Simulation summary

Within DFT-r2SCAN, amorphous In0.72Sn0.28Ox (remark: a learned potential made the glass) is found to have a static relative permittivity εr of 15.150.
Within DFT-HSE06, a C_{O} center (site 5 of 5) in monoclinic Y2GeO5 (No. 15) (1 out of 20) is found to have a theoretical maximum gap around the Fermi energy of 3.023 eV, a theoretical energy of the lowest unoccupied state relative to the highest occupied state of 3.023 eV, a total spin moment ms of the cell of 2 Bohr magnetons and a highest spin magnetic moment among all atomic sites of 1.024 Bohr magnetons.